Calculated properties

Crystal; Symmetry; Theory; 450 nm reflectance [%]; 550 nm reflectance [%]; 633 nm reflectance [%]; 650 nm reflectance [%]
SrPdAl₃; No. 62; DFT (r2SCAN); 55; 54; 53; 53
Cr₇Se₈; No. 12; DFT (r2SCAN); 20; 20; 28; 31